DFT results

Formula & Space group & Theory & Remark & Result \\
\hline
Ba2ZnWO6 & Fm-3m & revTPSS & - & unit-cell volume 536.4 Å³; number of atoms in the cell 40 \\
CaPbTe2 & R-3m & r²SCAN+rVV10 & - & unit-cell volume (hexagonal axes, Z = 3) 400.2 Å³ \\
ThNi2H2 & P6/mmm & SevenNet-0 (machine-learned potential) & - & unit-cell volume 57.17 Å³; number of atoms in the cell 5; volume per atom 11.43 Å³ \\
PrNiB2 & Amm2 & MS-B86bl & not the ground state & unit-cell volume (Z = 2) 116.9 Å³; volume per atom 14.61 Å³ \\